DFT results

TaSeS [P3m1]
functional: r2SCAN+D4
unit-cell volume: 127.9 Å³
number of atoms in the cell: 6

BaPb3Fe2Nb2O12 [P42nm]
functional: DFT-r2SCAN
unit-cell volume: 542.0 Å³
number of atoms in the cell: 40

Bi2WO6 [Pca21]
functional: rev-vdW-DF2
unit-cell volume: 496.4 Å³
number of atoms in the cell: 36

alpha-TiCr2
functional: r2SCAN+rVV10
unit-cell volume: 315.4 Å³
number of atoms in the cell: 24
volume per atom: 13.14 Å³